formula & space group & case & method & remark & result \\
\hline
GaAs0.0625Sb0.9375/AlP0.25Sb0.75 on GaSb(001) & - & - & HSE06+SOC & - & hole barrier from the first layer into the second 0.520 eV; theoretical first layer's gap 0.500 eV; theoretical second layer's gap 1.188 eV \\
Fe4ZrSi2 & Pnnm & - & r2SCAN & - & vibrational free energy (50 K) 45 meV/atom; vibrational free energy (100 K) 43 meV/atom; vibrational free energy (200 K) 31 meV/atom; vibrational free energy (298 K) 10 meV/atom; vibrational free energy (600 K) -96 meV/atom; vibrational free energy (1000 K) -295 meV/atom \\
Al2ScGe2 & P-3m1 & - & r2SCAN & - & spin polarisation of the current, negative for the minority spin 0.00 %; lowest plasma frequency of any direction 1.49 eV; highest plasma frequency of any direction 5.42 eV; resistivity times mean free path 17.0 10⁻¹⁶ Ω m²; resistivity times mean free path, along the best axis 11.9 10⁻¹⁶ Ω m²; resistivity times mean free path, along the worst axis 111.1 10⁻¹⁶ Ω m² \\
Nb4Fe4CoSb4 & P-43m & (100) surface & r2SCAN+rVV10 & - & surface energy 2.15 J/m2 \\
GaNiTa4 & P4/mcc & - & r2SCAN & - & colour CIELAB (L*) 79; colour CIELAB (a*) 0.00; colour CIELAB (b*) 4; colour CIELAB (C*) 4 \\
FeBi2Te5 & P-3m1 & - & r2SCAN+rVV10 & - & density 7.34 g/cm³; energy above competing phases 93 meV/atom; cohesive energy 2.93 eV/atom \\
Al5Ni4Ta (110) & P4/mmm & film 8.0 angstroms in thickness & PBEsol & doubtful & density of states within about 0.2 eV of the Fermi level 0.597 states/eV per atom \\
KCaZnBr5 & C2/c & - & HSE06 & - & theoretical least direct gap 5.08 eV; theoretical band gap with spin-orbit coupling 4.96 eV; theoretical least direct gap with spin-orbit coupling 4.96 eV \\
Y3Zn2In9 & Immm & - & r2SCAN & - & mean Bader charge (Y) 1.52 e; mean Bader charge (Zn) -0.31 e; mean Bader charge (In) -0.44 e \\
Al4Zn4Sr3 & I-43m & - & r2SCAN & - & permittivity at 633 nm (ε1) -6.0; permittivity at 633 nm (ε2) 23 \\
PbAcCuS3 & P21/m & - & r2SCAN+rVV10 & - & hole mass (at 19° from [10−1]) 1.8 m_e; hole mass (along b) 2.9 m_e; hole mass (at 18° from [101]) 9.4 m_e \\
Cmcm LaRh (010)/F-43m InAs (100), fit 2 & - & - & r2SCAN+rVV10 & this method failed a lab check: work of separation & work of separation 1.63 J/m² \\
ZrPtIn & P-62c & - & r2SCAN & - & unscreened plasma energy of free electrons 1.50 eV; least unscreened plasma energy over polarisations 0.98 eV; lowest plasmon 13.48 eV; sunlight absorbed by an opaque piece 46 %; daylight through a 10 nm film 17 %; width of hyperbolic range 0.00 eV \\
Ga2AsP (001)/Nb interface & - & - & r2SCAN & - & interface energy -0.0539 J/m² \\
F-43m ZnTe (110)/R3m GeTe (11-20) heterojunction & - & - & r2SCAN+rVV10 with HSE06 band edges & - & conduction offset (film less substrate) 0.712 eV \\
Ga4Au3IrSr2 & P-4m2 & - & r2SCAN & - & field gradient Vzz (Sr) 1.03 ×10²¹ V/m²; field gradient's asymmetry (Sr) 0.96; quadrupole coupling size (Sr) 7.60 MHz; highest NQR line (Sr) 1.17 MHz \\
PtGeS3 & C2/m & - & r2SCAN+rVV10 & - & bulk modulus 31 GPa \\
Cu3Ag2Ir & P2/m & - & vdW-DF2 & - & lowest optical phonon at the zone centre (negative if imaginary) 47.90 cm⁻¹ \\
Na3PaO4 & Fmmm & - & r2SCAN & - & volume 13.5 Å³/atom \\
C2221 Y3TaO7 (110)/I-42d ZnCN2 (110) heterojunction & - & - & r2SCAN+rVV10 with HSE06 band edges & - & valence offset (film less substrate) -0.574 eV; conduction offset (film less substrate) -0.429 eV \\
Cu (001) deposited on BaF2 (110) (fluorite structure) & - & - & r2SCAN+rVV10 with HSE06 band edges & - & electron barrier 3.59 eV \\
AlW3V4 & Pmmm & - & r2SCAN & - & resistivity times mean free path along worst axis 23.7 ×10⁻¹⁶ Ω m² \\
Pt4Hf3Sb4 & I-42m & - & r2SCAN & - & energy above hull 0.0 meV/atom; cohesive energy 5.69 eV/atom; density 11.87 g/cm³; formation energy with spin-orbit coupling -0.952 eV/atom \\
Ta4PdCo2S12 & C2/m & - & r2SCAN+rVV10 & - & states at Fermi level with spin-orbit coupling 0.03 per eV per atom \\
Bi2Ca4Te & I-42d & - & r2SCAN+SOC & The undoped crystal's own electrons and holes change the coefficient by 10 μV/K or more up to 10¹⁸ per cm³ at 900 K, and the second set's often at heavier doping and lower temperature too. Those values hang on the gap, and on giving electrons and holes the same relaxation time. r2SCAN usually makes a gap too narrow. HSE06 gives these bands a gap of 1.19 eV & undoped Seebeck coefficient (a, 600 K) 627 μV/K; undoped Seebeck coefficient (a, 900 K) 436 μV/K; undoped Seebeck coefficient (c, 600 K) 461 μV/K; undoped Seebeck coefficient (c, 900 K) 342 μV/K \\
SnNiHf half-Heusler & - & - & optB88-vdW & - & elastic constant C33 241 GPa; elastic constant C44 72.5 GPa; elastic constant C66 72.5 GPa \\
C10F4N4S4 & P21/c & - & SCAN+rVV10 & doubtful: it includes the strain energy of another functional's geometry & energy of formation -0.22 eV/atom \\
RuC6O6B2F8 & I4/m & - & r2SCAN+rVV10 shifted to the HSE06 gap & - & onset of direct absorption at 1 per μm 7.17 eV; theoretical onset above band gap 0.00 eV; onset of direct absorption at 10 per μm 7.20 eV; direct absorption at 589 nm 0.00 per μm; efficiency of an ideal solar cell 0.5 μm thick by direct absorption 0.0 % \\
MoBaF5 & C2/c & - & r2SCAN+U and HSE06 & - & highest polar longitudinal frequency 597 cm-1 \\
PtMg3 & P63/mmc & - & r2SCAN & - & reflectance (450 nm) 59 %; reflectance (550 nm) 58 %; reflectance (633 nm) 58 %; reflectance (650 nm) 60 % \\
Zn7MgS4Se4 & P1 & - & HSE06 & - & theoretical widest gap near the Fermi level 2.832 eV; theoretical gap between filled and empty levels 2.832 eV \\
In2Pd8Se & P4/mmm & - & HSE06 & - & theoretical band gap 0.00 eV \\